DFT results

wurtzite gallium nitride, Fe diffusing interstitially, q=+1, unpaired electrons: 3 by RPA+ on r2SCAN's orbitals (remark: this method missed its lab check) -> (0 0 1) in-plane migration barrier 0.86 eV